21R-SiC by DFT-PBE → volume of the conventional unit cell (hexagonal axes) 447.8 Å³, number of formula units Z 21, volume per atom 10.66 Å³
HfCoB₃ [#63] by vdW-DF2 → cell volume V 191.7 Å³, number of formula units Z 4
CaPd₂Au₄ [#139] by DFT-PBEsol → unit cell volume (Z = 2) 252.2 Å³
NaAcCu₂Sb₂ [#164] by r²SCAN+rVV10 → unit-cell volume (6 atoms) 146.5 Å³, volume per atom 24.41 Å³
Al₃B₃N₅P [#156] by rev-vdW-DF2 → cell volume V (Z = 1) 114.2 Å³, volume per atom 9.517 Å³
Y6CuAu5 [Cmmm] by DFT-r2SCAN → cell volume (Z = 2) 545.3 Å³
Bi2Sb2SeTe5 [Pm] by r²SCAN+D3(BJ) → unit cell volume 329.3 Å³, number of formula units Z 1
Sr₈Mg [#139] by DFT-r2SCAN → conventional cell volume (18 atoms) 923.9 Å³
Li3Mn4CoNi4Si4 [P-43m] by DFT-r2SCAN → conventional cell volume 185.0 Å³, number of atoms in the cell 16
Zr₂VAs₂ [#129] by DFT-PBEsol → volume of the unit cell 174.3 Å³, number of formula units Z 2, volume per atom 17.43 Å³
In3AlGa2As3Sb3 [P31m] by GAM → cell volume V 374.0 Å³, number of atoms in the cell 12
Ba₄SeS₇ [#1] by DFT-r2SCAN → unit cell volume 363.6 Å³, number of formula units Z 1
Ba2YInTe5 [Cmc21] by r²SCAN+rVV10 → volume of the unit cell 1304 Å³, number of atoms in the cell 36
cubic antiperovskite Ni₃ZnN by DFT-r2SCAN → cell volume 51.65 Å³, number of formula units Z 1, volume per atom 10.33 Å³
TiNb₃Si₂ [#42] by PET-OMat-S (machine-learned potential) → volume of the conventional unit cell 391.5 Å³, number of atoms in the cell 24
K₂LiScH₆ [#225] by HSE06+D3 → unit-cell volume 517.2 Å³, number of atoms in the cell 40